Q: What does r2SCAN+rVV10 give for S4TeZr (Pmn21)?
A: The energy above the convex hull is 106 meV/atom, the cohesive energy is 4.32 eV/atom, the mass density is 3.99 g/cm^3 and the formation enthalpy with spin-orbit coupling is -0.846 eV/atom.